Calculated properties

compound & symmetry & case & method & remark & result \\
\hline
Pt$_{4}$IrNi$_{4}$ & I4/mmm & - & r²SCAN & - & average interband contribution to Im(ε) in the 800–2500 nm range 69 \\
GaInZnZr & Pmmm & - & r²SCAN & - & real part ε$_{1}$ of the complex permittivity for 633 nm light 17; absorptive part ε$_{2}$ of the complex permittivity for 633 nm light 30 \\
C$_{12}$H$_{4}$Br$_{4}$O$_{2}$ & P2$_{1}$/c & - & r²SCAN+rVV10 & - & electron density-of-states effective mass 6.7 m0; effective density of states for electrons at T = 300 K 4.4e+20 per cm³; splitting between the lowest and second-lowest conduction bands 0.00 eV; hole mass 2.7 m0; valence band DOS mass 4.1 m0; N$_{V}$ (300 K) 2.1e+20 per cm³ \\
ZnGaFe & Pmmm & - & LDA & - & net spin moment 0.34 μ_B/atom \\
TiZr$_{3}$Sr$_{4}$O$_{12}$ & P$\bar{1}$ & antisite Zr on the Sr sublattice, Wyckoff position 2i (0.5, 0.98, 0.74), at the chemical potential limit that most favours the defect & r²SCAN with HSE06 band edges & further charges may be stable & defect formation energy ΔH$_{D}$,q (q = +2, E$_{F}$ = E$_{V}$) -6.63 eV; defect formation energy ΔH$_{D}$,q (q = +1, E$_{F}$ = E$_{V}$) -2.83 eV \\
In$_{2}$Ag$_{2}$Ca & C2/m & - & r²SCAN & - & imaginary part of the interband dielectric function at 0.5 eV 39; imaginary part of the interband dielectric function at 0.75 eV 36; imaginary part of the interband dielectric function at 1 eV 27; imaginary part of the interband dielectric function at 1.25 eV 24; imaginary part of the interband dielectric function at 1.5 eV 18; imaginary part of the interband dielectric function at 2 eV 17 \\
rock-salt CdO (100)/cubic SrSe (100) interface & - & - & r²SCAN+rVV10 with HSE06 band edges & - & E$_{v}$(CdO) - E$_{v}$(SrSe) -0.89 eV; E$_{c}$(CdO) - E$_{c}$(SrSe) -2.96 eV \\
Tl$_{18}$MgNa$_{14}$K$_{6}$ & Pm$\bar{3}$ & - & r²SCAN & - & energy above the hull (EAH) 0.0 meV/atom; cohesive energy (E$_{coh}$) 1.73 eV per atom; D$_{calc}$ 5.93 g/cm^3; formation energy with SOC -0.245 eV per atom \\